crystal  space group  system  method  remark  surface formation energy [J/m2]
rhombohedral GeSi6C(11-20) surface  R3m, rhombohedral  t_film = 7.4 Å  MS-PBEl  doubtful: it includes the strain energy of another functional's geometry  1.30